InCuHf (Immm) | PET-OMAD-S (machine-learned potential) | unit cell volume (12 atoms): 214.1 Å³ | volume per atom: 17.84 Å³